Simulation summary

formula, symmetry, functional, electron m* (∥ a) [m0], electron mass parallel to the c-axis [m0], electron effective mass along the b axis [m0]
ScI2Br, "Immm, no. 71", r2SCAN+rVV10, 0.37, 3.5, 7.2